First-principles data

Calculations on anti-PbCl2-type rubidium telluride with DFT (r2SCAN) yield a unit cell volume of 559.4 Å³, a number of atoms in the cell of 12 and a volume per atom of 46.61 Å³.
With r²SCAN0+SOC, we obtain for monoclinic InGaAl4N3P3 (Cm) a unit cell volume (24 atoms) of 373.6 Å³.
With HSEsol, we obtain for tetragonal Mo-Ir-Rh compound Mo2IrRh (P4/mmm) a unit cell volume (Z = 1) of 56.47 Å³.
Calculations on orthorhombic potassium niobium oxide KNb2O4 (Pmm2) with DFT (r2SCAN) yield a unit cell volume of 203.6 Å³ and a number of formula units Z of 2.
With DFT (r2SCAN), we obtain for TiCd (P4/nmm) a unit cell volume (4 atoms) of 75.32 Å³ and a volume per atom of 18.83 Å³.
With DFT (r2SCAN), we obtain for hexagonal Ca-Cd-Sn compound CaCdSn (P-62m) a unit cell volume of 238.3 Å³ and a number of formula units Z of 3.
With r²SCAN+rVV10, we obtain for hexagonal Ba-Ag-Au-Bi compound Ba2AgAuBi2 (P-6m2) a unit cell volume (Z = 1) of 194.7 Å³ and a volume per atom of 32.45 Å³.
With DFT (PBEsol), we obtain for orthorhombic Mn-Fe-Co-Ni compound Mn3FeCo2Ni6 (Pmm2) a unit cell volume (12 atoms) of 128.6 Å³.
With r²SCANh, we obtain for cubic chromium metal (Im-3m) a unit cell volume of 27.62 Å³ and a number of atoms in the cell of 2.
With AM05, we obtain for bcc indium a unit cell volume (2 atoms) of 52.69 Å³ and a volume per atom of 26.35 Å³.
With DFT (PBEsol), we obtain for trigonal dysprosium iron oxide DyFe2O6 (P-31m) a unit cell volume of 96.70 Å³ and a number of atoms in the cell of 9.
Calculations on trigonal CaPdTeO6 (P-31c) with DFT (r2SCAN) yield a unit cell volume of 232.9 Å³, a number of formula units Z of 2 and a volume per atom of 12.94 Å³.
With DFT (LDA), we obtain for tetragonal vanadium tungsten molybdenum silicide VW2MoSi8 (P4/mmm) a unit cell volume of 156.0 Å³, a number of atoms in the cell of 12 and a volume per atom of 13.00 Å³.
With MACE-MPA-0 (machine-learned potential), we obtain for tetragonal LaPtGe2Si (I4mm) a unit cell volume (Z = 2) of 198.8 Å³.
With DFT (PBE), we obtain for trigonal Si2CGe (P3m1) a unit cell volume of 62.27 Å³ and a number of atoms in the cell of 4.
With DFT (r2SCAN), we obtain for trigonal titanium zirconium oxide TiZr2O6 (P-3m1) a unit cell volume of 93.60 Å³ and a number of atoms in the cell of 9.
Calculations on cubic K-Na-Bi compound K2NaBi (F-43m) with PET-OMat-S (machine-learned potential) yield a unit cell volume of 585.5 Å³, a number of formula units Z of 4 and a volume per atom of 36.59 Å³.
With r²SCAN+rVV10, we obtain for orthorhombic manganese boride Mn3B4 (Immm) a unit cell volume (14 atoms) of 113.1 Å³.
Calculations on monoclinic Pd-Au-Zn compound PdAuZn (Cm) with DFT (LDA) yield a unit cell volume (Z = 4) of 174.1 Å³.
Calculations on tetragonal titanium germanide Ti2Ge (I4/mmm) with PET-MAD-S 1.6 (machine-learned potential) yield a unit cell volume of 95.28 Å³, a number of atoms in the cell of 6 and a volume per atom of 15.88 Å³.
Calculations on tetragonal ordered In0.5Al0.5Sb (I-42d) with r²SCAN+rVV10 yield a unit cell volume of 507.2 Å³, a number of atoms in the cell of 16 and a volume per atom of 31.70 Å³.
Calculations on tetragonal Pd-Sn compound PdSn5 (I4/mcm) with DFT (r2SCAN) yield a unit cell volume of 611.8 Å³ and a number of atoms in the cell of 24.
Calculations on cubic Th-Ni compound ThNi2 (Fd-3m) with DFT (PBEsol) yield a unit cell volume of 375.1 Å³ and a number of formula units Z of 8.
Calculations on orthorhombic Fe-Rh-Pd compound Fe2Rh3Pd2 (Cmmm) with DFT (r2SCAN) yield a unit cell volume (Z = 2) of 196.0 Å³.
With hybrid DFT (HSE06), we obtain for tetragonal yttrium scandium gallium nitride YScGa2N4 (I-4m2) a unit cell volume (Z = 2) of 183.0 Å³.
Calculations on WCo7 (Pmm2) with DFT (PBE) yield a unit cell volume (Z = 1) of 91.28 Å³.
Calculations on hexagonal titanium tantalum aluminum carbide TiTaAlC (P63mc) with DFT (PBEsol) yield a unit cell volume (8 atoms) of 110.5 Å³.
Calculations on monoclinic Ru4Ni4Ge3Si5 (Pm) with DFT (r2SCAN) yield a unit cell volume of 211.1 Å³, a number of formula units Z of 1 and a volume per atom of 13.19 Å³.
With DFT (r2SCAN), we obtain for pyrochlore lutetium titanate (Fd-3m) a unit cell volume (Z = 8) of 999.8 Å³.
With SG4, we obtain for rhombohedral Al4BAs3Sb2 (R3m) a unit cell volume (hexagonal axes) of 700.4 Å³ and a number of formula units Z of 3.
Calculations on orthorhombic Hf-Al compound HfAl5 (Cmmm) with r²SCAN-L yield a unit cell volume (12 atoms) of 197.8 Å³.
With DFT (r2SCAN), we obtain for rhombohedral tin fluoride SnF3 (R-3) a unit cell volume (hexagonal axes, 24 atoms) of 407.8 Å³.